r²SCAN run on BiSbTe4 (P3m1) finished: volume of the unit cell (Z = 3) = 632.7 Å³